Simulation summary

PBEsol with the coupling to phonons gives titanium rhodium boride (Ti<sub>2</sub>RhB<sub>2</sub>) in Cmmm a Sommerfeld coefficient γ of 9.30 mJ/(mol K²).
PBEsol with the coupling to phonons predicts that the Ti-Ag-Al compound Ti<sub>2</sub>AgAl in I4/mmm has a Sommerfeld coefficient γ of 21.69 mJ/(mol K²).
PBEsol with the coupling to phonons predicts that the Sr-Pt-Ga compound Sr<sub>2</sub>PtGa in R3m has a Sommerfeld coefficient γ of 10.23 mJ/(mol K²).
PBEsol with the coupling to phonons predicts that platinum boride (PtB) in P-3m1 has a Sommerfeld coefficient γ of 0.49 mJ/(mol K²).
PBEsol with the coupling to phonons predicts that BaPtAs in P63/mmc has a Sommerfeld coefficient γ of 12.12 mJ/(mol K²).
PBEsol with the coupling to phonons gives lanthanum silver silicide (LaAgSi<sub>2</sub>) in Cmcm a Sommerfeld coefficient γ of 3.30 mJ/(mol K²).
PBEsol with the coupling to phonons gives calcium platinum phosphide (CaPtP) in P-6m2 a Sommerfeld coefficient γ of 4.72 mJ/(mol K²).
PBEsol with the coupling to phonons predicts that the Hf-Ta-Nb compound HfTaNb<sub>4</sub> in P-3m1 has a Sommerfeld coefficient γ of 48.33 mJ/(mol K²).
PBEsol with the coupling to phonons predicts that full-Heusler ScPd<sub>2</sub>Sn has a Sommerfeld coefficient γ of 7.27 mJ/(mol K²).
PBEsol with the coupling to phonons predicts that the Y-Th compound YTh in P4/mmm has a Sommerfeld coefficient γ of 10.18 mJ/(mol K²).
PBEsol with the coupling to phonons predicts that the Sr-Hg compound SrHg in Pm-3m has a Sommerfeld coefficient γ of 3.97 mJ/(mol K²).
PBEsol with the coupling to phonons gives the Sc-Tc-Ru compound Sc<sub>2</sub>Tc<sub>3</sub>Ru in P6<sub>3</sub>/mmc a Sommerfeld coefficient γ of 29.75 mJ/(mol K²).
PBEsol with the coupling to phonons predicts that Ti2GaN in P63/mmc has a Sommerfeld coefficient γ of 4.90 mJ/(mol K²).
PBEsol with the coupling to phonons gives Pt5SnGe in P4/mmm a Sommerfeld coefficient γ of 2.44 mJ/(mol K²).
PBEsol with the coupling to phonons predicts that fluorite-type NbH<sub>2</sub> in Fm-3m has a Sommerfeld coefficient γ of 3.00 mJ/(mol K²).
PBEsol with the coupling to phonons gives LaRhGe2 in Cmcm a Sommerfeld coefficient γ of 6.74 mJ/(mol K²).
PBEsol with the coupling to phonons predicts that the Ca-Y-Tl compound CaYTl<sub>2</sub> in Fm-3m has a Sommerfeld coefficient γ of 8.32 mJ/(mol K²).
PBEsol with the coupling to phonons predicts that the Ca-Y-Rh compound CaYRh<sub>4</sub> in F-43m has a Sommerfeld coefficient γ of 13.68 mJ/(mol K²).
PBEsol with the coupling to phonons predicts that C15 KBi<sub>2</sub> has a Sommerfeld coefficient γ of 5.31 mJ/(mol K²).
PBEsol with the coupling to phonons predicts that the Ba-Au compound Ba<sub>3</sub>Au in P-3m1 has a Sommerfeld coefficient γ of 18.54 mJ/(mol K²).
PBEsol with the coupling to phonons gives rubidium calcium silver telluride (RbCaAg<sub>2</sub>Te<sub>4</sub>) in I4mm a Sommerfeld coefficient γ of 7.08 mJ/(mol K²).
PBEsol with the coupling to phonons predicts that GaAl in P63/mmc has a Sommerfeld coefficient γ of 3.25 mJ/(mol K²).
PBEsol with the coupling to phonons gives the Sr-Pd-Cd compound SrPd<sub>2</sub>Cd<sub>2</sub> in I4/mmm a Sommerfeld coefficient γ of 5.09 mJ/(mol K²).
PBEsol with the coupling to phonons predicts that the Pt-Ag-Cd compound Pt<sub>4</sub>Ag<sub>4</sub>Cd in I4/mmm has a Sommerfeld coefficient γ of 9.99 mJ/(mol K²).